DFT results

Formula & Space group & Case & Theory & Remark & Result \\
\hline
In$_{4}$Bi$_{3}$LaO$_{12}$ & Pm, no. 6 & - & LAK & doubtful: it includes the strain energy of another functional's geometry & ΔH$_{mix}$ relative to BiInO$_{3}$ (Pnma) and LaInO$_{3}$ (Pnma) 1.932 meV atom⁻¹ \\
Cu$_{3}$CsSe$_{2}$ & C2/m, no. 12 & - & r2SCAN+rVV10 & - & magnetization M 0.00 μB/atom \\
ordered Ba$_{0.5}$Sr$_{0.5}$TiO$_{3}$ & P4/mmm, no. 123 & (001)-plane biaxial strain: +1.6% & PET-OMat-S (machine-learned potential) & - & atomic volume 13.0 Å^3/atom \\
HoNiAl$_2$ & #63 & - & r²SCAN & - & energy width ΔE of the hyperbolic window 0.00 eV; ⟨ε$_{2}$^inter⟩ (800–2500 nm) 27 \\
Ga$_{4}$Cu$_{2}$RhSr & R$\bar{3}$m, no. 166 & - & r²SCAN & - & electron occupation of the 4d subshell per rhodium atom 8.5; Rh 4d-band center vs. E$_{F}$ (occupied states) -2.85 eV; electron occupation of the 3d subshell per copper atom 9.7; Cu 3d-band center vs. E$_{F}$ (occupied states) -3.54 eV; electron occupation of the 4s subshell per gallium atom 1.2; Ga 4s-band center vs. E$_{F}$ (occupied states) -6.50 eV \\
ZnCuCoZr$_{2}$ & P2$_{1}$/m, no. 11 & - & r²SCAN & - & atomic volume 16.2 Å^3/atom \\
Sr2Nb2O7 & C2/m & - & r²SCAN & - & electron polaron coupling constant α 7.14; hole Fröhlich coupling constant 5.67; mean LO phonon frequency ω$_{LO}$ 55 meV \\
Ta$_{2}$TiGe$_{2}$ & P4/mbm, no. 127 & - & PET-OMAD-S (machine-learned potential) & - & Voigt–Reuss–Hill shear modulus 96.07 GPa; Young's modulus (Voigt–Reuss–Hill average) 242.9 GPa; stiffness matrix element C11 282.4 GPa; stiffness matrix element C12 108.0 GPa; stiffness matrix element C13 122.1 GPa; stiffness matrix element C33 277.4 GPa \\
hexagonal CrSb(0001) on a rhombohedral CdCN$_{2}$(01$\bar{1}$2) substrate & - & - & r2SCAN+rVV10 with HSE06 band edges & this method failed a lab check: a barrier's change between two metals on one substrate & barrier height Φ$_{Bn}$ 1.50 eV; barrier height Φ$_{Bp}$ 2.10 eV \\
YAuAl2 & Cmcm & - & r²SCAN & - & electric field gradient V$_{zz}$ at Y 4.25 ×10²¹ V/m²; EFG asymmetry parameter η at the Y site 0.87; electric field gradient V$_{zz}$ at Al 0.94 ×10²¹ V/m²; EFG asymmetry parameter η at the Al site 0.25; magnitude of the Al quadrupole coupling constant 3.34 MHz; maximum aluminum nuclear quadrupole resonance (NQR) frequency 0.989 MHz \\
MnAu2(CN)8·8H2O & P-1 & - & r2SCAN+rVV10 & - & Bader volume averaged over Mn sites 9.9 Å³; Bader volume averaged over Au sites 20.1 Å³; Bader volume averaged over C sites 11.6 Å³; Bader volume averaged over O sites 18.8 Å³; Bader volume averaged over N sites 22.1 Å³; Bader volume averaged over H sites 1.8 Å³ \\
AlGa$_{3}$Mg$_{3}$ & C2/m, no. 12 & - & r²SCAN & - & imaginary dielectric function ε$_{2}$ (interband only) at 3 eV 17; imaginary dielectric function ε$_{2}$ (interband only) at 5 eV 3.0 \\
Sn$_{4}$Pt$_{2}$Ca$_{3}$ & C2/m, no. 12 & - & r²SCAN & - & electron occupation of the 5d subshell per platinum atom 9.2; Pt 5d-band center vs. E$_{F}$ (occupied states) -3.36 eV; electron occupation of the 5s subshell per tin atom 1.6; Sn 5s-band center vs. E$_{F}$ (occupied states) -7.55 eV; electron occupation of the 5p subshell per tin atom 3.2; Sn 5p-band center vs. E$_{F}$ (occupied states) -2.75 eV \\
W2B & I4/mcm & neutral W vacancy, 24-atom cell, W-rich & r²SCAN & - & formation energy 2.65 eV \\
MnCuRb$_{2}$I$_{6}$ & Cm, no. 8 & - & r2SCAN+U+rVV10 & - & magnetization M 0.40 μB/atom \\
hexagonal antiperovskite Ba$_{3}$SbN & P6$_{3}$/mmc, no. 194 & - & r²SCAN & - & compression modulus 29 GPa \\